DFT results

Cu4Al3 in R-3 was studied in r²SCAN, where its K_0 equals 142 GPa.